Within HSE, Cu2CaSiTe4 (space group I-42m) is found to have a calculated smallest valence-to-conduction band gap at the same k-point of 2.206 eV.
Within r²SCAN, Zr2BSe (space group R-3m) is found to have a ΔHf of -1.20 eV/atom.
Within r²SCAN+rVV10 with HSE06 band edges, interstitial H in Cd4ZnSe5 (space group R3m) (in the growth that favours it most) is found to have a formation energy (EF = Eg/2) of 1.54 eV.
RuAsTe (space group P21/c) was studied in r²SCAN, where its Pugh's ductility index (B/G) equals 1.48, its P-wave velocity VP equals 5.43 km/s, its transverse wave speed cT equals 3.24 km/s, its average elastic wave velocity vm equals 3.59 km/s, its Debye temperature θD equals 394 K and its amorphous limit of the lattice thermal conductivity equals 0.90 W/m-K.
Within r²SCAN+rVV10, K3Sc3NpS8 (space group R-3m) is found to have a basal-plane hole effective mass of 8.4 m₀ and a hole effective mass along the c axis of 8.1 m₀.
AgCu5 (space group P4/mmm) (-0.75% [110] uniaxial strain) was studied in r²SCAN+SOC, where its N(E) within ~0.2 eV of EF equals 0.289 states/eV per atom.
Within r²SCAN+rVV10 with HSE06 band edges, interstitial H in AgCuAl2Te4 (space group I-4) (in the growth that favours it most) is found to have a defect formation energy of the +1 charge state for EF at the valence band edge of 1.19 eV, a defect formation energy of the -1 charge state for EF at the valence band edge of 2.51 eV, a defect formation energy of the -2 charge state for EF at the valence band edge of 5.24 eV and a defect formation energy of the -3 charge state for EF at the valence band edge of 7.19 eV.
SbNiF6 (space group R-3) (pressurized to 6 GPa) was studied in HSE12s, where its largest single-site spin moment (m_max) equals 1.790 μ_B.
Within r²SCAN+D3(BJ), gold tribromide (space group P-1) (pressurized to 3 GPa) is found to have a lowest optical-branch frequency at the BZ center (negative for an imaginary mode) of 44.26 1/cm.
The random-alloy phase of Cu2SiSe1.125S1.875 (space group Cc) was studied in HSE, where its energy gap to the conduction band edge at the zone-boundary point k = (0, 1, 0) equals 2.21 eV, its conduction band edge near k = (0.6, 0, −0.59) relative to the VBM equals 2.34 eV and its energy gap to the conduction band edge at the zone-boundary point k = (0.5, 0.5, −0.5) equals 2.37 eV.
Within r²SCAN shifted to the HSE06 gap, Ba4Ti11O26 (space group P1) is found to have a refractive index along the a axis at 589 nm of 2.15, a real part of the refractive index at 589 nm with the electric field 17° off the b axis of 2.18 and a refractive index at 589 nm nearly normal to the ab plane of 2.20.
Ag4Au3In2 (space group P-1) was studied in r²SCAN, where its ΔHf equals -0.12 eV/atom.